First-principles data

tetragonal HfO2(001) (distorted by relaxation)/cubic TaC(100) interface | r2SCAN+rVV10 (remark: this method missed its lab check) | out-of-plane electronic dielectric constant of the film 4.61